First-principles data

With HSE06 + SOC, we obtain for valence-band holes in Bi2CaSe4 (R-3m) a 300 K Seebeck coefficient when doped to 1e+18 carriers per cubic centimeter of 375 μV K⁻¹, a 300 K Seebeck coefficient when doped to 1e+19 carriers per cubic centimeter of 194 μV K⁻¹ and a 300 K Seebeck coefficient when doped to 1e+20 carriers per cubic centimeter of 79 μV K⁻¹.
Calculations on electron carriers in PbC12N4H10Cl2 (P-1) with HSE06 + SOC yield a 300 K Seebeck coefficient when doped to 1e+18 carriers per cubic centimeter of -625 μV K⁻¹, a 300 K Seebeck coefficient when doped to 1e+19 carriers per cubic centimeter of -427 μV K⁻¹, a 300 K Seebeck coefficient when doped to 1e+20 carriers per cubic centimeter of -232 μV K⁻¹ and a 300 K Seebeck coefficient when doped to 1e+21 carriers per cubic centimeter of -58 μV K⁻¹.
With r2SCAN + SOC, we obtain for valence-band holes in SnLaF7 (P2_1/c) (remark: The holes are so heavy that they may hop rather than move in bands, which the calculation assumes) a 300 K Seebeck coefficient when doped to 1e+18 carriers per cubic centimeter of 754 μV K⁻¹, a 300 K Seebeck coefficient when doped to 1e+19 carriers per cubic centimeter of 556 μV K⁻¹, a 300 K Seebeck coefficient when doped to 1e+20 carriers per cubic centimeter of 357 μV K⁻¹ and a 300 K Seebeck coefficient when doped to 1e+21 carriers per cubic centimeter of 150 μV K⁻¹.
With HSE06 + SOC, we obtain for electron carriers in Ba3Se2S (P-3m1) a 300 K Seebeck coefficient when doped to 1e+18 carriers per cubic centimeter of -496 μV K⁻¹, a 300 K Seebeck coefficient when doped to 1e+19 carriers per cubic centimeter of -300 μV K⁻¹, a 300 K Seebeck coefficient when doped to 1e+20 carriers per cubic centimeter of -125 μV K⁻¹ and a 300 K Seebeck coefficient when doped to 1e+21 carriers per cubic centimeter of -33 μV K⁻¹.
With HSE06 + SOC, we obtain for holes in LaSeF (P63/mmc) a 300 K Seebeck coefficient when doped to 1e+18 carriers per cubic centimeter of 492 μV K⁻¹, a 300 K Seebeck coefficient when doped to 1e+19 carriers per cubic centimeter of 301 μV K⁻¹, a 300 K Seebeck coefficient when doped to 1e+20 carriers per cubic centimeter of 141 μV K⁻¹ and a 300 K Seebeck coefficient when doped to 1e+21 carriers per cubic centimeter of 41 μV K⁻¹.
Calculations on electron carriers in ZnCu2GeTe3S (Cm) with r2SCAN + SOC (remark: The undoped crystal's own electrons and holes change the coefficient by 10 μV/K or more up to 10¹⁹ per cm³ at 300 K, up to 10²⁰ at 600 K and up to 10²⁰ at 900 K, and the second set's often at heavier doping and lower temperature too. Those values hang on the overlap, and on giving electrons and holes the same relaxation time. r2SCAN can close a real gap. HSE06 gives these bands a gap of 0.41 eV) yield a 300 K Seebeck coefficient when doped to 1e+18 carriers per cubic centimeter of -2 μV K⁻¹, a 300 K Seebeck coefficient when doped to 1e+19 carriers per cubic centimeter of -33 μV K⁻¹, a 300 K Seebeck coefficient when doped to 1e+20 carriers per cubic centimeter of -61 μV K⁻¹ and a 300 K Seebeck coefficient when doped to 1e+21 carriers per cubic centimeter of -25 μV K⁻¹.
Calculations on valence-band holes in proustite (silver orthothioarsenite) with HSE06 + SOC yield a 300 K Seebeck coefficient when doped to 1e+18 carriers per cubic centimeter of 417 μV K⁻¹, a 300 K Seebeck coefficient when doped to 1e+19 carriers per cubic centimeter of 225 μV K⁻¹ and a 300 K Seebeck coefficient when doped to 1e+20 carriers per cubic centimeter of 74 μV K⁻¹.
Calculations on electron carriers in Cu2BaGeSeS3 (P1) with r2SCAN + SOC (remark: The undoped crystal's own electrons and holes change the coefficient by 10 μV/K or more up to 10¹⁸ per cm³ at 900 K, and the second set's often at heavier doping and lower temperature too. Those values hang on the gap, and on giving electrons and holes the same relaxation time. r2SCAN usually makes a gap too narrow. HSE06 gives these bands a gap of 1.60 eV) yield a 300 K Seebeck coefficient when doped to 1e+18 carriers per cubic centimeter of -394 μV K⁻¹, a 300 K Seebeck coefficient when doped to 1e+19 carriers per cubic centimeter of -204 μV K⁻¹ and a 300 K Seebeck coefficient when doped to 1e+20 carriers per cubic centimeter of -64 μV K⁻¹.
Calculations on electrons in Ag2ZnSiTe4 (I-42m) with HSE06 + SOC yield a 300 K Seebeck coefficient when doped to 1e+18 carriers per cubic centimeter of -247 μV K⁻¹, a 300 K Seebeck coefficient when doped to 1e+19 carriers per cubic centimeter of -130 μV K⁻¹ and a 300 K Seebeck coefficient when doped to 1e+20 carriers per cubic centimeter of -65 μV K⁻¹.
With r2SCAN + SOC, we obtain for valence-band holes in SnCaS2F (P4/nmm) (remark: The undoped crystal's own electrons and holes change the coefficient by 10 μV/K or more up to 10²¹ per cm³ at 300 K, up to 10²¹ at 600 K and up to 10²¹ at 900 K, and the second set's often at heavier doping and lower temperature too. Those values, of which some even have their sign reversed, hang on the overlap, and on giving electrons and holes the same relaxation time. r2SCAN can close a real gap) a 300 K Seebeck coefficient when doped to 1e+18 carriers per cubic centimeter of -3 μV K⁻¹, a 300 K Seebeck coefficient when doped to 1e+19 carriers per cubic centimeter of -3 μV K⁻¹, a 300 K Seebeck coefficient when doped to 1e+20 carriers per cubic centimeter of -3 μV K⁻¹ and a 300 K Seebeck coefficient when doped to 1e+21 carriers per cubic centimeter of -4 μV K⁻¹.
With HSE06 + SOC, we obtain for valence-band holes in Zr8Y2O19 (P-4m2) (remark: The holes are so heavy that they may hop rather than move in bands, which the calculation assumes) a 300 K Seebeck coefficient when doped to 1e+18 carriers per cubic centimeter of 693 μV K⁻¹, a 300 K Seebeck coefficient when doped to 1e+19 carriers per cubic centimeter of 494 μV K⁻¹, a 300 K Seebeck coefficient when doped to 1e+20 carriers per cubic centimeter of 295 μV K⁻¹ and a 300 K Seebeck coefficient when doped to 1e+21 carriers per cubic centimeter of 89 μV K⁻¹.
Calculations on electron carriers in Ga4ZnAs4S (R3m) with HSE06 + SOC yield a 300 K Seebeck coefficient when doped to 1e+18 carriers per cubic centimeter of -190 μV K⁻¹, a 300 K Seebeck coefficient when doped to 1e+19 carriers per cubic centimeter of -63 μV K⁻¹ and a 300 K Seebeck coefficient when doped to 1e+20 carriers per cubic centimeter of -53 μV K⁻¹.
Calculations on electrons in CdZnGe2As4 (I-4) with r2SCAN + SOC (remark: The undoped crystal's own electrons and holes change the coefficient by 10 μV/K or more up to 10¹⁸ per cm³ at 600 K and up to 10¹⁸ at 900 K, and the second set's often at heavier doping and lower temperature too. Those values hang on the gap, and on giving electrons and holes the same relaxation time. r2SCAN usually makes a gap too narrow. HSE06 gives these bands a gap of 0.69 eV) yield a 300 K Seebeck coefficient when doped to 1e+18 carriers per cubic centimeter of -95 μV K⁻¹ and a 300 K Seebeck coefficient when doped to 1e+19 carriers per cubic centimeter of -36 μV K⁻¹.
With r2SCAN + SOC, we obtain for holes in PdSnSe4 (C2/m) (remark: The undoped crystal's own electrons and holes change the coefficient by 10 μV/K or more up to 10¹⁹ per cm³ at 300 K, up to 10¹⁹ at 600 K and up to 10²⁰ at 900 K, and the second set's often at heavier doping and lower temperature too. Those values, of which some even have their sign reversed, hang on the gap, and on giving electrons and holes the same relaxation time. r2SCAN usually makes a gap too narrow. HSE06 gives these bands a gap of 0.32 eV) a 300 K Seebeck coefficient when doped to 1e+18 carriers per cubic centimeter of 46 μV K⁻¹, a 300 K Seebeck coefficient when doped to 1e+19 carriers per cubic centimeter of 156 μV K⁻¹ and a 300 K Seebeck coefficient when doped to 1e+20 carriers per cubic centimeter of 58 μV K⁻¹.
Calculations on electron carriers in MoWSe4 (P-6m2) with r2SCAN + SOC (remark: The undoped crystal's own electrons and holes change the coefficient by 10 μV/K or more up to 10¹⁸ per cm³ at 900 K, and the second set's often at heavier doping and lower temperature too. Those values hang on the gap, and on giving electrons and holes the same relaxation time. r2SCAN usually makes a gap too narrow. HSE06 gives these bands a gap of 1.30 eV) yield a 300 K Seebeck coefficient when doped to 1e+18 carriers per cubic centimeter of -562 μV K⁻¹, a 300 K Seebeck coefficient when doped to 1e+19 carriers per cubic centimeter of -368 μV K⁻¹, a 300 K Seebeck coefficient when doped to 1e+20 carriers per cubic centimeter of -197 μV K⁻¹ and a 300 K Seebeck coefficient when doped to 1e+21 carriers per cubic centimeter of -73 μV K⁻¹.
With r2SCAN + SOC, we obtain for valence-band holes in indium sesquioxide (Pnma) (remark: The undoped crystal's own electrons and holes change the coefficient by 10 μV/K or more up to 10¹⁸ per cm³ at 600 K and up to 10¹⁹ at 900 K, and the second set's often at heavier doping and lower temperature too. Those values, of which some even have their sign reversed, hang on the gap, and on giving electrons and holes the same relaxation time. r2SCAN usually makes a gap too narrow. HSE06 gives these bands a gap of 1.68 eV) a 300 K Seebeck coefficient when doped to 1e+18 carriers per cubic centimeter of 705 μV K⁻¹, a 300 K Seebeck coefficient when doped to 1e+19 carriers per cubic centimeter of 507 μV K⁻¹, a 300 K Seebeck coefficient when doped to 1e+20 carriers per cubic centimeter of 312 μV K⁻¹ and a 300 K Seebeck coefficient when doped to 1e+21 carriers per cubic centimeter of 136 μV K⁻¹.
With r2SCAN + SOC, we obtain for electron carriers in ZnMg3O4 (Pm-3m) a 300 K Seebeck coefficient when doped to 1e+18 carriers per cubic centimeter of -341 μV K⁻¹, a 300 K Seebeck coefficient when doped to 1e+19 carriers per cubic centimeter of -157 μV K⁻¹ and a 300 K Seebeck coefficient when doped to 1e+20 carriers per cubic centimeter of -43 μV K⁻¹.
With r2SCAN + SOC, we obtain for valence-band holes in Sn2Zr3S8 (C2/m) (remark: The undoped crystal's own electrons and holes change the coefficient by 10 μV/K or more up to 10¹⁸ per cm³ at 600 K and up to 10¹⁹ at 900 K, and the second set's often at heavier doping and lower temperature too. Those values hang on the gap, and on giving electrons and holes the same relaxation time. r2SCAN usually makes a gap too narrow. HSE06 gives these bands a gap of 1.03 eV) a 300 K Seebeck coefficient when doped to 1e+18 carriers per cubic centimeter of 500 μV K⁻¹, a 300 K Seebeck coefficient when doped to 1e+19 carriers per cubic centimeter of 305 μV K⁻¹, a 300 K Seebeck coefficient when doped to 1e+20 carriers per cubic centimeter of 128 μV K⁻¹ and a 300 K Seebeck coefficient when doped to 1e+21 carriers per cubic centimeter of 47 μV K⁻¹.
With r2SCAN + SOC, we obtain for valence-band holes in Sc2Ag2Sr3O5S2 (I4/mmm) a 300 K Seebeck coefficient when doped to 1e+18 carriers per cubic centimeter of 620 μV K⁻¹, a 300 K Seebeck coefficient when doped to 1e+19 carriers per cubic centimeter of 422 μV K⁻¹, a 300 K Seebeck coefficient when doped to 1e+20 carriers per cubic centimeter of 225 μV K⁻¹ and a 300 K Seebeck coefficient when doped to 1e+21 carriers per cubic centimeter of 50 μV K⁻¹.
Calculations on electron carriers in yttrium(III) nitrate (P2_1/c) with HSE06 + SOC yield a 300 K Seebeck coefficient when doped to 1e+18 carriers per cubic centimeter of -627 μV K⁻¹, a 300 K Seebeck coefficient when doped to 1e+19 carriers per cubic centimeter of -429 μV K⁻¹, a 300 K Seebeck coefficient when doped to 1e+20 carriers per cubic centimeter of -233 μV K⁻¹ and a 300 K Seebeck coefficient when doped to 1e+21 carriers per cubic centimeter of -57 μV K⁻¹.
Calculations on electrons in Zn2SiS4 (I-42m) with HSE06 + SOC yield a 300 K Seebeck coefficient when doped to 1e+18 carriers per cubic centimeter of -367 μV K⁻¹, a 300 K Seebeck coefficient when doped to 1e+19 carriers per cubic centimeter of -179 μV K⁻¹, a 300 K Seebeck coefficient when doped to 1e+20 carriers per cubic centimeter of -52 μV K⁻¹ and a 300 K Seebeck coefficient when doped to 1e+21 carriers per cubic centimeter of -46 μV K⁻¹.
Calculations on valence-band holes in La2BaO4 (Cmcm) with r2SCAN + SOC yield a 300 K Seebeck coefficient when doped to 1e+18 carriers per cubic centimeter of 721 μV K⁻¹, a 300 K Seebeck coefficient when doped to 1e+19 carriers per cubic centimeter of 523 μV K⁻¹, a 300 K Seebeck coefficient when doped to 1e+20 carriers per cubic centimeter of 327 μV K⁻¹ and a 300 K Seebeck coefficient when doped to 1e+21 carriers per cubic centimeter of 143 μV K⁻¹.
With r2SCAN + SOC, we obtain for electron carriers in Hg4TeS3 (Pmn2_1) (remark: The undoped crystal's own electrons and holes change the coefficient by 10 μV/K or more up to 10¹⁸ per cm³ at 300 K, up to 10¹⁹ at 600 K and up to 10¹⁹ at 900 K, and the second set's often at heavier doping and lower temperature too. Those values hang on the gap, and on giving electrons and holes the same relaxation time. r2SCAN usually makes a gap too narrow) a 300 K Seebeck coefficient when doped to 1e+18 carriers per cubic centimeter of -82 μV K⁻¹ and a 300 K Seebeck coefficient when doped to 1e+19 carriers per cubic centimeter of -46 μV K⁻¹.
With HSE06 + SOC, we obtain for holes in TlBr2 (Pnna) a 300 K Seebeck coefficient when doped to 1e+18 carriers per cubic centimeter of 620 μV K⁻¹, a 300 K Seebeck coefficient when doped to 1e+19 carriers per cubic centimeter of 423 μV K⁻¹, a 300 K Seebeck coefficient when doped to 1e+20 carriers per cubic centimeter of 235 μV K⁻¹ and a 300 K Seebeck coefficient when doped to 1e+21 carriers per cubic centimeter of 85 μV K⁻¹.